Calculated properties

At the HSE06 level, tetragonal Au₅Zn₃ (space group P4/mmm) (pressurized to 10 GPa) shows a volume per atom of 15.3 Å³ per atom.
According to r²SCAN, orthorhombic Na₂AgZrF₈ (space group Cmmm) has a volume per atom of 14.7 Å³ per atom.
At the PET-OMat-S (machine-learned potential) level, tetragonal Ti₂PdSb₃ (space group P4̄m2) shows a volume per atom of 20.5 Å³ per atom.
According to AM05, tetragonal ZnTaNi₂ (space group P4/mmm) has a volume per atom of 12.6 Å³ per atom.
According to r2SCAN+rVV10, monoclinic Na₂AsI₅ (space group Cm) has a volume per atom of 39.0 Å³ per atom.
At the r²SCAN level, monoclinic Pd₆Cu₂Sn (space group C2/m) shows a volume per atom of 14.7 Å³ per atom.
At the PBEsol level, trigonal Co₂Cu₄Al₉ (space group P3̄m1) shows a volume per atom of 14.1 Å³ per atom.
At the r2SCAN+rVV10 level, monoclinic Ge₃Se₄ (space group C2/m) shows a volume per atom of 22.6 Å³ per atom.